Crystal & Symmetry & Theory & Remark & Result \\
\hline
cubic InRh$_2$Lu & Fm-3m & r2SCAN meta-GGA & - & volume of the unit cell (Z = 4) 277.0 Å³; volume per atom 17.31 Å³ \\
hexagonal GaZr$_2$O & P6$_3$/mmc & r2SCAN meta-GGA & - & cell volume 126.4 Å³; number of atoms in the cell 8; volume per atom 15.80 Å³ \\
monoclinic Sn$_3$SSe$_5$ & Cm & DFT-LDA & - & unit-cell volume 432.3 Å³; number of atoms in the cell 18; volume per atom 24.02 Å³ \\
stannite SnCoCu$_2$S$_4$ & - & revPBE+D3 & D3 may have made this false & unit cell volume 297.1 Å³; number of formula units Z 2 \\
Pd2Pb & P63/mmc & r2SCAN meta-GGA & - & unit cell volume 108.1 Å³; number of formula units Z 2; volume per atom 18.02 Å³ \\
monoclinic Al$_2$GaInSb$_2$As$_2$ & Cm & HSE06 hybrid DFT & - & unit cell volume 437.5 Å³; number of formula units Z 2 \\
cubic AuBiF$_6$ & Fm-3m & r2SCAN meta-GGA & - & unit cell volume 648.1 Å³; number of formula units Z 4 \\
Tl & Im-3m & r2SCAN meta-GGA & - & volume of the unit cell (2 atoms) 60.06 Å³ \\
tetragonal HfNi$_2$Ge$_2$ & I4/mmm & rVV10 & - & cell volume V 152.5 Å³; number of atoms in the cell 10; volume per atom 15.25 Å³ \\
AsPN2F4 & Cm & PET-MAD-S 1.6+D3(BJ) (machine-learned potential) & - & unit cell volume (16 atoms) 223.4 Å³ \\
orthorhombic BiLa$_3$O$_7$ & Cmcm & r2SCAN+rVV10 & - & unit cell volume 697.0 Å³; number of atoms in the cell 44 \\
YBi2O4Cl & P4/mmm & DFT (PBEsol) & - & cell volume (Z = 1) 130.5 Å³ \\
tetragonal In$_4$TlAu$_4$ & I422 & r2SCAN meta-GGA & - & volume of the unit cell (18 atoms) 467.5 Å³ \\
hexagonal Al$_7$Nb$_{16}$C$_8$P & P-6m2 & r2SCAN meta-GGA & - & cell volume V (32 atoms) 461.1 Å³ \\
tetragonal CuMg$_5$ & P4/mmm & r2SCAN meta-GGA & - & volume of the unit cell 120.5 Å³; number of formula units Z 1; volume per atom 20.08 Å³ \\
orthorhombic Cd$_3$MgS$_3$Se & Pmmm & HSE06 hybrid DFT & - & volume of the conventional unit cell 163.0 Å³; number of formula units Z 1 \\
rhombohedral Ti$_4$KC$_2$O$_3$ & R-3m & r2SCAN meta-GGA & - & cell volume V (hexagonal axes, 30 atoms) 327.0 Å³; volume per atom 10.90 Å³ \\
rhombohedral Cr$_2$AlMgO$_6$ & R3 & DFT (PBE) & - & cell volume (hexagonal axes, Z = 3) 287.1 Å³ \\
Lu & P63/mmc & PET-OMAD-S (machine-learned potential) & - & volume of the unit cell 54.09 Å³; number of atoms in the cell 2; volume per atom 27.04 Å³ \\
CaMg2Al2N4 & P4/m & DFT (PBE) & - & unit cell volume 218.5 Å³; number of atoms in the cell 18 \\
cubic N$_2$H$_8$NaInF$_6$ & Fm-3m & r2SCAN meta-GGA & - & cell volume (Z = 4) 630.0 Å³ \\
Mn2Co3Al & P-3m1 & r2SCAN meta-GGA & - & unit-cell volume 68.22 Å³; number of formula units Z 1 \\
rhombohedral NiCoFe$_3$ & R3m & EAM (force field) & not the ground state & volume of the unit cell (hexagonal axes) 170.5 Å³; number of formula units Z 3 \\
cubic FeSrK$_2$H$_6$ & Fm-3m & DFT (PBE) & - & unit cell volume (40 atoms) 533.6 Å³ \\